{"formula": "tetragonal Cs₂MnFeAs₂", "sg": "P-4m2, #115", "xc": "r2SCAN+rVV10", "unit cell volume (6 atoms) [Å³]": 163.3}
{"formula": "Ba2SrInO", "sg": "P4/mmm", "xc": "r2SCAN+rVV10", "unit-cell volume (Z = 1) [Å³]": 155.7, "volume per atom [Å³]": 31.14}
{"formula": "Sr2MgMoO6", "sg": "Fm-3m", "xc": "DFT (PBEsol)", "unit cell volume [Å³]": 488.5, "number of atoms in the cell": 40}
{"formula": "orthorhombic ordered Sc₀.₂₅In₀.₅Ga₀.₂₅N", "sg": "Pmm2, #25", "xc": "DFT-LDA", "unit cell volume (8 atoms) [Å³]": 89.20}
{"formula": "tetragonal LaNi₂Si₂", "sg": "I4/mmm, #139", "xc": "r2SCAN meta-GGA", "volume of the conventional unit cell [Å³]": 162.5, "number of atoms in the cell": 10, "volume per atom [Å³]": 16.25}
{"formula": "rhombohedral CuInSn", "sg": "R-3m, #166", "xc": "PET-OMat-S (machine-learned potential)", "unit cell volume (hexagonal axes, Z = 6) [Å³]": 400.0, "volume per atom [Å³]": 22.22}
{"formula": "hexagonal NaAlSi", "sg": "P6₃/mmc, #194", "xc": "vdW-DF", "conventional cell volume (Z = 2) [Å³]": 146.9}
{"formula": "tetragonal Y₂ZrP₃", "sg": "I4/mmm, #139", "xc": "PET-OMAD-S (machine-learned potential)", "unit cell volume (12 atoms) [Å³]": 244.6, "volume per atom [Å³]": 20.39}
{"formula": "Na2Pt2B", "sg": "P4/mbm", "xc": "r2SCAN meta-GGA", "volume of the unit cell (Z = 2) [Å³]": 159.8, "volume per atom [Å³]": 15.98}
{"formula": "triclinic CuZnW₂O₈", "sg": "P-1, #2", "xc": "r2SCAN meta-GGA", "unit cell volume [Å³]": 263.8, "number of formula units Z": 2}
{"formula": "rhombohedral YMg", "sg": "R-3m, #166", "xc": "DFT (PBEsol)", "volume of the unit cell (hexagonal axes, 6 atoms) [Å³]": 159.2}
{"formula": "tetragonal Rb₂MnCl₅", "sg": "P4/mmm, #123", "xc": "r2SCAN+U+rVV10", "cell volume (Z = 1) [Å³]": 236.2, "volume per atom [Å³]": 29.53}
{"formula": "rhombohedral Au₃NbSe₃Te", "sg": "R3m, #160", "xc": "r2SCAN meta-GGA", "unit-cell volume (hexagonal axes) [Å³]": 683.1, "number of atoms in the cell": 24}
{"formula": "trigonal CdHg₂STe₂", "sg": "P3m1, #156", "xc": "r2SCAN meta-GGA", "cell volume V [Å³]": 193.2, "number of atoms in the cell": 6}
{"formula": "α-tin monoxide", "xc": "PBE+D3", "unit cell volume (4 atoms) [Å³]": 73.57}
{"formula": "YP5", "sg": "P21/m", "xc": "r2SCAN meta-GGA", "volume of the unit cell [Å³]": 245.5, "number of formula units Z": 2}